NiSi<sub>2</sub> (No. 225), (110) face, outermost layer NiSi<sub>2</sub>, subsurface NiSi<sub>2</sub>; r2SCAN meta-GGA; displacement of surface nickel atoms away from the middle of the slab -0.04 Å; displacement of surface silicon atoms away from the middle of the slab 0.01 Å